DFT results

cubic AgCuAl6 (No. 225), Pt dopant on a Cu site (PtCu), 1-in-4 replacement; WC (remark: doubtful: it includes the strain energy of another functional's geometry); substitutional energy: -1.78 eV
CrPt6In (P4/mmm), Nb substituting for Cr, 1 in 4; MACE-MPA-0 (machine-learned potential); substitutional energy: -2.01 eV
TaMo3S4Se4, Te dopant on a S site (TeS) (site 2 of 4) in a sheet, 1-in-12 replacement; hybrid DFT (HSE06); substitutional energy: 1.04 eV
monoclinic In2AlP3 (No. 6), Si dopant on an Al site (SiAl) (site 2 of 2), 1-in-4 replacement; hybrid DFT (HSE06) (remark: doubtful: it includes the strain energy of another functional's geometry); substitutional energy: 2.26 eV